{"formula": "LiTl₃Zr₂Se₆", "sg": "C2/m", "xc": "r2SCAN+rVV10", "formation energy [eV per atom]": -1.17}
{"formula": "Y₇Co₂Bi₂", "sg": "Imm2", "xc": "DFT-r2SCAN", "formation energy [eV per atom]": -0.39}
{"formula": "Pu₂H₄Se", "sg": "R3̄m", "xc": "DFT-r2SCAN", "formation energy [eV per atom]": -0.96}
{"formula": "Ta₀.₂₅Mn₀.₇₅B₂", "sg": "P6/mmm", "case": "disordered solid solution", "xc": "DFT-r2SCAN", "formation energy [eV per atom]": -0.39}